First-principles data

According to HSEsol, Sr3Fe2O4Br2 (I4/mmm) (remark: another spin order may be lower) has a net magnetisation of 8.00 μB per formula unit.
At the PBEsol level, Ti₉ScTe₁₂ (C2/m) (remark: the magnetic order is undecided) shows a magnetic moment of 0.00 μB per formula unit.
At the PBE level, BiZnLaO (P4/nmm) shows a total magnetic moment of 0.00 μB/formula unit.
According to r2SCAN, TaCrAgO₄ (P4₃22) has a net moment per formula unit of 0.00 μB.
According to PBEsol, KNiGaF6 (P312) has a net magnetic moment of 2.00 μB per formula unit.
At the HSE12s level, InZn₅V₂ (C222) (remark: another spin order may be lower) shows a magnetic moment of 6.07 μB per formula unit.
According to r2SCAN, V₃C₂ (Fddd) has a net magnetic moment of 0.00 μB/formula unit.
At the PBE level, RhInS₂ (R3m) shows a magnetic moment of 0.00 μB per formula unit.
According to PBE, TlCa₂Sr (I4̄) has a total magnetic moment per formula unit of 0.00 μB.
According to r²SCAN+U, PdMnAc₂O₆ (R3̄) has a total magnetic moment of 0.00 μB/formula unit.
According to r2SCAN, UIr3 (Pm-3m) has a magnetic moment of 0.5 μB/formula unit.
At the optB86b-vdW level, YSbTe₄ (P4/nmm) shows a total magnetic moment of 0.00 μB/formula unit.
According to r2SCAN, Al₂Ba₄NaB₈O₁₈Cl₃ (P4₂nm) has a net magnetic moment of 0.00 μB per formula unit.
According to r2SCAN, BiZr₂Sc₂Sb (I4mm) has a net moment of 0.00 μB/formula unit.
At the LDA level, IrLa₆O₁₂ (R3̄) (remark: other calculations of this phase find no net moment) shows a net magnetic moment per f.u. of 3.00 Bohr magnetons.
According to r²SCAN+rVV10, Lu2Mn2Se5 (C2/m) has a net magnetic moment of 0.00 μB/formula unit.